VBr2·2H2O (C2/m) by r²SCAN+U+rVV10 => magnetic moment per atom 0.00 μB per atom